DFT results

YMn4Se8 (R-3m)
functional: r2SCAN
atomic volume: 24.4 A^3/atom

Sr6ScAl(BO3)6 (R-3), Be-on-B substitution (Be_B)
functional: DD-RSH-CAM
remark: further charges may be stable
(-/+) level relative to the valence band maximum: 2.83 eV
(-/+) level's depth below the conduction band minimum: 6.21 eV

Y2MnC4 (Ibam)
functional: r2SCAN
largest site-resolved magnetic moment: 2.49 Bohr magnetons
μ_0M: 0.00 T
unsigned degree of spin polarisation at E_F: 0.00 %
min(E_non-FM) − E_FM: -104 meV per magnetic atom

La6ON5 (C2/m)
functional: r2SCAN
B_0: 132 GPa

YAgTe2 (P-421m), Zr on Y's site, in the growth that favours it most
functional: r2SCAN+rVV10 with HSE06 band edges
defect formation energy ΔH_D,q (q = +1, E_F = E_V): 0.23 eV
defect formation energy ΔH_D,q (q = 0, E_F = E_V): 1.00 eV
defect formation energy ΔH_D,q (q = -1, E_F = E_V): 2.38 eV

RbGd2CuS4 (Cmcm)
functional: r2SCAN
enthalpy of formation: -1.89 eV atom⁻¹

RbHf2Br9 (P2/c), for T = 300 K
functional: r2SCAN+rVV10
κ_lat (a axis): 0.28 W/m·K
κ_ph ∥ b: 0.23 W/m·K
lattice thermal conductivity κ_l in the c direction: 0.27 W/m·K

ordered CuTe0.5Se0.5 (R3m)
functional: r2SCAN
fraction of daylight transmitted by a 10-nm-thick film: 83 %
hyperbolic window width: 0.00 eV
average interband ε₂ between 800 and 2500 nm: 13

LaTiB4 (P6/mmm)
functional: r2SCAN
enthalpy of formation: -0.69 eV atom⁻¹

WPdPt4 (Pmmm)
functional: r2SCAN
product of resistivity and electron mean free path along the least favourable axis: 22.6 ×10⁻¹⁶ Ω m²

Ba2YZrO6 (C2/m), -1.2% (001) biaxial strain
functional: r2SCAN
lowest zone-centre optic mode frequency (negative when imaginary): 56.21 cm-1

TiHfMoC3 (Imm2)
functional: PBEsol
atomic volume: 10.7 A^3/atom

CaGa4O7 (C2/c)
functional: r2SCAN
lattice parameter a: 13.11 Å
lattice parameter b: 9.120 Å
unit-cell parameter c: 5.617 Å
mass density: 4.407 g/cm³
mean distance to the closest neighbouring atom: 1.866 Å
β angle of the conventional unit cell: 104.8 deg

Hf2CoRh (P4/mmm)
functional: r2SCAN + SOC
anisotropy constant K: -0.52 MJ/m³
magnetocrystalline anisotropy (MCA): -0.22 meV per magnetic atom
spin magnetization: 0.26 T

AsPSe4 (C2/c)
functional: r2SCAN+rVV10
effective mass of electrons: 0.93 mₑ

Os(0001) in contact with HfO2(100) (polar orthorhombic hafnia structure)
functional: r2SCAN+rVV10
interface distance d_int: 1.84 Å